Compound & Theory & Work of separation [J/m²] & Shortest distance across [Å] & Interface dipole [eV] \\
\hline
R-3m NaScO2(10-14) on Fd-3m Ge(100) & r²SCAN+rVV10 & 0.668 & 1.91 & -1.72 \\